Computed values

Q: What does r2SCAN+rVV10 give for TaN (10-10) (P-6m2) on top of cubic Cu3TaTe4 (100) (remark: this method failed a lab check: work of separation)?
A: The work of separation (WoS) is 0.82 J m-2.

Q: What does r2SCAN meta-GGA give for SmRu2Si2 (I4/mmm) (spin polarisation off)?
A: The formation energy from the elements is -0.97 eV per atom.

Q: What does r2SCAN meta-GGA give for MgHfAgIn (P4mm)?
A: The reflectance (λ = 450 nm) is 57 %, the reflectance (λ = 550 nm) is 56 %, the reflectance (λ = 633 nm) is 58 % and the reflectance (λ = 650 nm) is 57 %.

Q: What does r2SCAN+U+rVV10 give for CuSeO4 (P-1)?
A: The volume per atom is 12.0 Å3/atom.

Q: What does PET-OMat-S+D3(BJ) (machine-learned potential) give for guanajuatite (Bi2Se3)?
A: The frequency of the highest optical mode at Γ in the computed cell is 184.1 cm⁻¹.

Task: estimate the PET-OMat-S (machine-learned potential) result for LaCoNiP2 (I-4m2) (+2% biaxial (001) strain at constant perpendicular cell length).
Answer: lowest zone-center optical phonon frequency (negative if imaginary) 79.98 cm⁻¹

Task: estimate the r2SCAN meta-GGA result for a (10-1)-oriented Cs4BiSb3 surface (P-1) (remark: perhaps lowered by a distortion).
Answer: specific surface energy 0.16 J m-2

Task: estimate the r2SCAN with HSE06 band edges result for Mg vacancy in MgZnO2 (P3m1).
Answer: spectral width of the emission at T = 300 K (e⁻ capture, initial q = -1) 0.55 eV

Q: What does DFT (PBEsol) give for ScTe (P63/mmc) (biaxially strained by +0.8% in the (0001) plane)?
A: The lowest zone-center optical phonon frequency (negative if imaginary) is 77.00 cm⁻¹.

Q: What does r2SCAN shifted to the HSE06 gap give for CsNaCd3O4 (Cm)?
A: The n∞ is 2.02, the high-frequency dielectric constant is 4.08, the index of refraction n for 589 nm light is 2.32, the optical anisotropy Δn in the long-wavelength limit is 0.073, the Δn at 589 nm is 0.254 and the direct absorption onset at α = 1 μm⁻¹ is 2.02 eV.

Task: estimate the r2SCAN with HSE06 band edges result for the vanadium self-interstitial in brannerite-type CdV2O6 (C2/m) (under the most favorable growth conditions for the defect) (remark: further charges may be stable).
Answer: defect formation energy at the valence band maximum (q = +4) -6.81 eV, defect formation energy at the valence band maximum (q = +3) -4.83 eV, defect formation energy at the valence band maximum (q = +2) -2.72 eV and defect formation energy at the valence band maximum (q = +1) 0.26 eV

Q: What does r2SCAN meta-GGA give for Y5Pd4Si6 (Immm)?
A: The unscreened Drude plasma energy is 2.27 eV, the minimum unscreened plasma energy over polarizations is 1.47 eV, the energy of the lowest plasmon mode is 15.95 eV, the total solar absorptance of an opaque surface is 52 %, the visible light transmission (VLT) through a 10 nm film is 26 % and the spectral width of the hyperbolic regime is 0.00 eV.

Task: estimate the r2SCAN meta-GGA result for La5AuGe3 (P-62m).
Answer: electronic density of states at the Fermi level N(EF) 0.49 per eV per atom

Q: What does r2SCAN meta-GGA give for Pr5Ru3Al2 (I213)?
A: The average net Bader charge per Pr atom is 1.14 e, the average net Bader charge per Ru atom is -2.39 e and the average net Bader charge per Al atom is 0.72 e.

Q: What does r2SCAN+rVV10 give for ZnHfN2 (P3m1)?
A: The bulk modulus B0 is 205 GPa.

Task: estimate the r2SCAN+rVV10 result for SbOF (P21/m).
Answer: distance to the convex hull 21 meV/atom, energy of cohesion 4.10 eV per atom, ρ_calc 5.13 g cm⁻³ and formation energy per atom including spin-orbit coupling -1.910 eV per atom

Task: estimate the r2SCAN meta-GGA result for Na2CaZnAs2 (Pmc21).
Answer: unsigned quadrupole coupling constant (QCC) of Zn 9.13 MHz and highest NQR transition frequency for Zn 2.47 MHz

Task: estimate the DD-PBE0 result for C20H28Se4 (P-1) (in the C20H28S4 lattice).
Answer: calculated VBM–CBM gap 2.92 eV

Task: estimate the r2SCAN+rVV10 result for Ga2CrS4 (P-1).
Answer: total magnetic moment per atom 0.00 μB/atom

Q: What does HSE06 hybrid DFT give for the N–Y complex (N_O–Y_La) in A-La2O3?
A: The trap level Et − Ev (0/−1) is 2.36 eV and the trap depth Ec − Et (0/−1) is 2.95 eV.

Task: estimate the r2SCAN meta-GGA result for ZrNbZn4 (F-43m).
Answer: G 76.3 GPa, Young modulus 192 GPa, Poisson ratio 0.26, ρ_calc 7.88 g cm⁻³, B 131 GPa and elastic anisotropy index Aᵁ 0.02

Task: estimate the r2SCAN meta-GGA result for Sr3Ac2UN6 (C2/m).
Answer: mean atoms-in-molecules (AIM) basin volume for Sr 18.5 Å3, mean atoms-in-molecules (AIM) basin volume for Ac 23.0 Å3, mean atoms-in-molecules (AIM) basin volume for U 15.7 Å3 and mean atoms-in-molecules (AIM) basin volume for N 17.8 Å3

Q: What does PBEsol+DMFT give for VMn2Ge (P4/mmm) (biaxially strained by +1.2% in the (100) plane)?
A: The long-time d-shell moment in the paramagnet (maximum over sites) is 0.570 μB, the largest instantaneous d-electron local moment is 1.992 μB and the m*/m_band is 1.709.

Q: What does r2SCAN meta-GGA give for the Ga–F complex (Ga_Zr–F_i) in monoclinic ZrO2 (P21/c) (remark: Ga_Zr–F_i(+1) can rearrange into a lower defect; a lower state of Ga_Zr–F_i(+1) may be missing; F_i(+1) can rearrange into a lower defect; F_i can rearrange into a lower defect)?
A: The E_bind for (Ga_Zr–F_i)^{+1} from Ga_Zr^{0} + F_i^{+1} (isolated defects minus complex) is 1.89 eV.